| Crystal | Space group | Case | Functional | Remark | Result |
|---|---|---|---|---|---|
| Ga3ZnSc3Ge2 | P-62m, no. 189 | - | DFT (r2SCAN) | - | energy above the hull (EAH) 58 meV per atom; cohesive energy per atom 3.89 eV atom⁻¹; DOS(EF) 0.40 per eV per atom; bare linear specific-heat coefficient γb 8.46 mJ/(mol K²); density 5.83 g/cm^3 |
| MgCu2Ga | Fm-3m | - | DFT (r2SCAN) | - | lowest ω_opt(Γ) (< 0 if imaginary) 114.8 cm⁻¹; αV/3 (300 K) 21.51 ×10⁻⁶ K⁻¹; Grüneisen constant γ at 300 K 2.359; heat capacity at 300 K under constant pressure 98.60 J/(mol K); standard entropy at 298.15 K 141.32 J/(mol K) |
| ZnNbTi2 | P4/mmm, no. 123 | - | DFT (r2SCAN) | - | energy above the hull (EAH) 25 meV per atom; cohesive energy per atom 4.43 eV atom⁻¹; DOS(EF) 0.76 per eV per atom; bare linear specific-heat coefficient γb 7.16 mJ/(mol K²); density 6.28 g/cm^3 |
| Ni9MnSb2 | P4/mmm, no. 123 | - | DFT (r2SCAN) | - | energy above the hull (EAH) 25 meV per atom; cohesive energy per atom 4.31 eV atom⁻¹; DOS(EF) 0.49 per eV per atom; bare linear specific-heat coefficient γb 13.9 mJ/(mol K²); density 9.42 g/cm^3; formation enthalpy with spin-orbit coupling -0.125 eV atom⁻¹ |
| amorphous Sb36Te34Se30 | - | - | r²SCAN+rVV10 | a learned potential made the glass | phonon entropy at 300 K 5.81 k_B per atom; zero-point energy (ZPE) 18.8 meV per atom |
| GaSc5S4 | I4/m, no. 87 | - | DFT (r2SCAN) | - | energy above the hull (EAH) 17 meV per atom; cohesive energy per atom 5.31 eV atom⁻¹; DOS(EF) 0.34 per eV per atom; bare linear specific-heat coefficient γb 8.0 mJ/(mol K²); density 3.82 g/cm^3 |
| ordered Mg0.25Zn0.75 | R-3m, no. 166 | - | DFT (r2SCAN) | - | energy above the hull (EAH) 24 meV per atom; cohesive energy per atom 1.64 eV atom⁻¹; DOS(EF) 0.25 per eV per atom; bare linear specific-heat coefficient γb 0.58 mJ/(mol K²); density 5.75 g/cm^3 |
| In6PdRhBa2 | Immm, no. 71 | - | DFT (r2SCAN) | - | energy above the hull (EAH) 111 meV per atom; cohesive energy per atom 3.31 eV atom⁻¹; DOS(EF) 0.34 per eV per atom; bare linear specific-heat coefficient γb 8.0 mJ/(mol K²); density 6.92 g/cm^3 |
| Ni3Pd | C2/m, no. 12 | (010) surface, 3.9-Å-thick slab | PBEsol+DMFT | - | electronic specific-heat coefficient γ 166.92 mJ/(mol K²) |
| Al4CuNi3Y2 | P-4m2, no. 115 | - | DFT (r2SCAN) | - | energy above the hull (EAH) 68 meV per atom; cohesive energy per atom 4.59 eV atom⁻¹; DOS(EF) 0.69 per eV per atom; bare linear specific-heat coefficient γb 16.3 mJ/(mol K²); density 5.30 g/cm^3 |
| Sn4Mg2La3 | C2/m, no. 12 | - | DFT (r2SCAN) | - | energy above the hull (EAH) 27 meV per atom; cohesive energy per atom 3.87 eV atom⁻¹; DOS(EF) 0.42 per eV per atom; bare linear specific-heat coefficient γb 8.91 mJ/(mol K²); density 6.00 g/cm^3; formation enthalpy with spin-orbit coupling -0.733 eV atom⁻¹ |
| ScFe4Si2 | P42/mnm | - | PBEsol+DMFT | - | electronic specific-heat coefficient γ 54.817 mJ/(mol K²) |